r2SCAN gives Ca3P14 (P21/c) an E_form of -0.50 eV/atom.
PBEsol gives TiCrAlC (P-3m1) a mean atomic volume of 12.2 Å³ per atom.